DFT results

[r²SCAN+rVV10] AlP (110)/CuAlSe2 (110) interface (remark: this method missed its lab check): conduction offset (film less substrate) = -0.38 eV